Calculated properties

r²SCAN run on TlZn3GaO6 (#160) finished: CBM effective mass = 0.22 m_0
r2SCAN+rVV10 run on CuGaTeSe (#160), temp. 300 K (remark: metallic, and in good metals electrons carry most of the heat; the lattice part leaves out scattering by electrons, so may be too high) finished: phonon thermal conductivity along the a axis = 6.4 W m-1 K-1, κL,b = 6.4 W m-1 K-1, c-axis lattice thermal conductivity = 6.9 W m-1 K-1
r2SCAN+U run on BaNi(SeO3)2 (C2/c) finished: Curie-Weiss temperature θCW = 6.9 K
MACE-MPA-0 (machine-learned potential) run on Nb2C (P-3m1), +1% biaxial strain in the (11-20) plane finished: volume per atom = 14 Å^3/atom
AFQMC on cohesion (with the RPA's size correction) run on γ-AgI finished: AFQMC cohesive energy = 2.487 eV atom⁻¹, correlation fraction of the cohesive energy (E_coh^corr/E_coh) = 44 % [lab value: AgI (phase not stated): cohesive energy = 2.3 eV per atom]
PBEsol+DMFT at 600 K with a fixed double counting, paramagnetic run on Sr7LaTi6V2N16 (P4mm), double counting: fixed, bands: pbesol, kelvin: 600 finished: charge gap of the paramagnetic DMFT solution = 0.0 eV, DFT+DMFT mass enhancement factor = 2.45, coefficient of the T-linear electronic heat capacity per formula unit in DMFT = 46.3 mJ/(mol K²), max. long-lived local moment mz (DMFT, PM phase) = 0.77 μ_B, largest instantaneous local magnetic moment along one axis from DMFT = 1.72 μ_B
HSE run on NiV2(PO4)3 (#2) finished: calculated smallest valence-to-conduction band separation at the same k-point = 1.40 eV
r²SCAN run on η-carbide Mo3Mn3C (111) (remark: on the Mo side of (111), next to Mo) finished: H2 dissociation barrier relative to the adsorbed molecule at the r2SCAN level = 0.09 eV, DFT-r2SCAN transition-state energy for bond cleavage in H2 = -0.31 eV
r2SCAN+rVV10 with HSE06 band edges run on SrSn(111) on top of Cu2SnS3(010) (remark: this method failed a lab check: a barrier's change between two metals on one substrate) finished: n-type Schottky barrier = -0.00401 eV, p-type Schottky barrier = 0.606 eV
r²SCAN run on Mn3Pt (#115) finished: manganese 3d density of states at the Fermi energy per eV per manganese atom = 0.52, platinum 5d density of states at the Fermi energy per eV per platinum atom = 0.15
r²SCAN run on Ti4V9 (R-3m) finished: net spin moment = 0.2 μB/atom
r2SCAN+U+rVV10 shifted to the HSE06 gap run on KZnCrCl6 (P-31c) finished: direct absorption edge (α = 1 μm⁻¹) = 4.21 eV, calculated excess of the optical onset over the energy gap = 0.00 eV, direct absorption edge (α = 10 μm⁻¹) = 4.33 eV, absorption coefficient at 589 nm from direct transitions = 0.00 per μm, theoretical maximum power conversion efficiency of a 0.5 μm thick solar cell from direct absorption = 0.0 %